DFT results

We ran r2SCAN meta-GGA on Cs2HfMo3O12 (C2/c) and found that its B is 21.0 GPa. We ran r2SCAN meta-GGA on La<sub>2</sub>Zn<sub>2</sub>In (P4/mbm, tetragonal) and found that its B is 51.6 GPa. When Ta<sub>3</sub>VB<sub>8</sub> (P6/mmm, hexagonal) is calculated with r2SCAN meta-GGA, the B is 281 GPa. We ran r2SCAN+rVV10 on chalcopyrite CuAlTe<sub>2</sub> and found that its B is 58.9 GPa.